Computed values

At the PET-MAD-S 1.6 (machine-learned potential) level, Au2ZnGeS4 [#121] shows a volume of the conventional unit cell of 335.6 Å³, a number of formula units Z of 2 and a volume per atom of 20.97 Å³.
According to DFT (PBEsol), Ti2ZrRh3 [#123] has a conventional cell volume (Z = 1) of 91.96 Å³ and a volume per atom of 15.33 Å³.
At the SevenNet-l3i5+D3(BJ) (machine-learned potential) level, CsRbBi2F8 [#5] shows a cell volume V of 462.5 Å³ and a number of atoms in the cell of 24.
According to DFT (r2SCAN), Sr2Ga2Al [#71] has a volume of the unit cell of 279.1 Å³, a number of formula units Z of 2 and a volume per atom of 27.91 Å³.
According to MACE-MPA-0 (machine-learned potential), SiO2 [#5] has a unit cell volume (24 atoms) of 421.0 Å³ and a volume per atom of 17.54 Å³.
At the DFT (PBEsol) level, IrGaS [#31] shows a volume of the unit cell (Z = 2) of 95.76 Å³.
At the SCAN level, rock salt ScN [#225] shows a unit cell volume of 91.15 Å³ and a number of formula units Z of 4.
At the DFT (r2SCAN) level, TiCo4Al3 [#139] shows a unit cell volume of 189.6 Å³, a number of atoms in the cell of 16 and a volume per atom of 11.85 Å³.
At the DFT (r2SCAN) level, La2Pt4AuSn3 [P-4m2] shows a cell volume (Z = 1) of 224.1 Å³ and a volume per atom of 22.41 Å³.
According to DFT (r2SCAN), V3Ni12Al [#187] has a cell volume of 174.1 Å³ and a number of formula units Z of 1.
At the DFT (LDA) level, ZrHfN2 [R-3m] shows a volume of the unit cell (hexagonal axes, 12 atoms) of 136.5 Å³ and a volume per atom of 11.38 Å³.
According to DFT (r2SCAN), Hf6RuS [#2] has a unit cell volume of 161.8 Å³ and a number of atoms in the cell of 8.
At the DFT (PBE) level, Ta2MnCo5B2 [P4/mbm] shows a conventional cell volume (Z = 2) of 219.4 Å³.
At the r²SCAN+rVV10 level, PbS3 [#11] shows a volume of the unit cell (Z = 2) of 203.4 Å³.
At the DFT (r2SCAN) level, MgHg4STe4 [#44] shows a unit-cell volume of 656.2 Å³, a number of atoms in the cell of 20 and a volume per atom of 32.81 Å³.
According to r²SCAN+rVV10, Sc2PCl2 [P-3m1] has a unit cell volume (5 atoms) of 105.9 Å³.
At the hybrid DFT (HSE06) level, Ag2HgGeTeS3 [#8] shows a unit-cell volume (16 atoms) of 405.0 Å³.
At the DFT (r2SCAN) level, LaCuAuSn2 [#119] shows a volume of the unit cell (Z = 2) of 232.6 Å³ and a volume per atom of 23.26 Å³.
According to rev-vdW-DF2, Zr3Nb2Se10 [#12] has a unit cell volume of 705.2 Å³, a number of atoms in the cell of 30 and a volume per atom of 23.51 Å³.
According to DFT (r2SCAN), Sc5Si4 [#64] has a unit cell volume (36 atoms) of 696.2 Å³.
According to DFT (r2SCAN), TiSn4O10 [#2] has a volume of the unit cell of 353.1 Å³ and a number of atoms in the cell of 30.
According to DFT (PBEsol), Ti4VCN4 [#71] has a conventional cell volume of 184.2 Å³, a number of formula units Z of 2 and a volume per atom of 9.210 Å³.
According to GFN1-xTB (tight binding), PbSi3C2Ge2 [#156] has a unit-cell volume of 135.9 Å³ and a number of formula units Z of 1.
According to DFT (r2SCAN), CaYCdAg [#216] has a cell volume (Z = 4) of 405.9 Å³ and a volume per atom of 25.37 Å³.